Computed values

Calculations on IrMg₆ (Cmcm) with r2SCAN yield a spectral extent of optical hyperbolicity of 0.00 eV and an average interband dielectric loss factor ε″ over the 800–2500 nm band of 45.
Calculations on Ag₁₂Al₅Ca₂ (R-3m) with r2SCAN yield a spectral extent of optical hyperbolicity of 0.00 eV and an average interband dielectric loss factor ε″ over the 800–2500 nm band of 64.
With r2SCAN, we obtain for Au₂GaGe (R3m) a spectral extent of optical hyperbolicity of 0.00 eV and an average interband dielectric loss factor ε″ over the 800–2500 nm band of 60.
With r2SCAN, we obtain for Cu₂Ga (Pnma) a spectral extent of optical hyperbolicity of 0.00 eV and an average interband dielectric loss factor ε″ over the 800–2500 nm band of 17.
With r2SCAN, we obtain for CaGaNi₄ (Cmmm) a spectral extent of optical hyperbolicity of 0.00 eV and an average interband dielectric loss factor ε″ over the 800–2500 nm band of 40.
With r2SCAN, we obtain for GaHf₄Ni (I422) a spectral extent of optical hyperbolicity of 0.00 eV and an average interband dielectric loss factor ε″ over the 800–2500 nm band of 55.
Calculations on AuIn₂Pt₂ (Immm) with r2SCAN yield a spectral extent of optical hyperbolicity of 0.00 eV and an average interband dielectric loss factor ε″ over the 800–2500 nm band of 34.
With r2SCAN, we obtain for SrPdZn (Pnma) a spectral extent of optical hyperbolicity of 0.00 eV and an average interband dielectric loss factor ε″ over the 800–2500 nm band of 29.
Calculations on B₂LuRh₃ (P6/mmm) with r2SCAN yield a spectral extent of optical hyperbolicity of 0.00 eV and an average interband dielectric loss factor ε″ over the 800–2500 nm band of 31.
With r2SCAN, we obtain for Ag₅AuLa₆ (Cmmm) a spectral extent of optical hyperbolicity of 0.00 eV and an average interband dielectric loss factor ε″ over the 800–2500 nm band of 23.
With r2SCAN, we obtain for Ir₂NiY₄ (R-3m) a spectral extent of optical hyperbolicity of 0.00 eV and an average interband dielectric loss factor ε″ over the 800–2500 nm band of 25.
With r2SCAN+rVV10, we obtain for F₆Hg₃U (P-31m) a spectral extent of optical hyperbolicity of 3.30 eV and an average interband dielectric loss factor ε″ over the 800–2500 nm band of 0.62.
With r2SCAN, we obtain for BiIn₇Sn₄ (C2/m) a spectral extent of optical hyperbolicity of 0.00 eV and an average interband dielectric loss factor ε″ over the 800–2500 nm band of 65.
Calculations on Sc2Nb (C2/m) with r2SCAN yield a spectral extent of optical hyperbolicity of 0.00 eV and an average interband dielectric loss factor ε″ over the 800–2500 nm band of 39.
With r2SCAN, we obtain for MgNiSrZn₂ (Imm2) a spectral extent of optical hyperbolicity of 0.00 eV and an average interband dielectric loss factor ε″ over the 800–2500 nm band of 43.
With r2SCAN, we obtain for Ba2Au3Ga4Si (P-4m2) a spectral extent of optical hyperbolicity of 0.00 eV and an average interband dielectric loss factor ε″ over the 800–2500 nm band of 44.
Calculations on Ag₃AlMgZn (Cmcm) with r2SCAN yield a spectral extent of optical hyperbolicity of 0.00 eV and an average interband dielectric loss factor ε″ over the 800–2500 nm band of 19.
Calculations on AgAuBa₂ (Pmc2₁) with r2SCAN yield a spectral extent of optical hyperbolicity of 0.00 eV and an average interband dielectric loss factor ε″ over the 800–2500 nm band of 30.
With r2SCAN+rVV10, we obtain for CuTe₃ (R-3m) a spectral extent of optical hyperbolicity of 0.00 eV and an average interband dielectric loss factor ε″ over the 800–2500 nm band of 76.
With r2SCAN, we obtain for Ba2YB18 (P4/mmm) a spectral extent of optical hyperbolicity of 0.26 eV and an average interband dielectric loss factor ε″ over the 800–2500 nm band of 5.9.
With r2SCAN, we obtain for Ga (P-1) a spectral extent of optical hyperbolicity of 0.00 eV and an average interband dielectric loss factor ε″ over the 800–2500 nm band of 47.
Calculations on Al₃CuPt₄ (I4/mmm) with r2SCAN yield a spectral extent of optical hyperbolicity of 0.00 eV and an average interband dielectric loss factor ε″ over the 800–2500 nm band of 50.
With r2SCAN, we obtain for Cu₅Ge₃La₂ (Ibam) a spectral extent of optical hyperbolicity of 0.00 eV and an average interband dielectric loss factor ε″ over the 800–2500 nm band of 37.
Calculations on Pd3PtBi2 (Immm) with r2SCAN yield a spectral extent of optical hyperbolicity of 0.00 eV and an average interband dielectric loss factor ε″ over the 800–2500 nm band of 49.